Compound & Space group & Theory & Computed band gap [eV] \\
\hline
TiIn$_8$CaNa$_{10}$S$_{20}$ & P2/m & hybrid DFT (HSE06) & 1.6 \\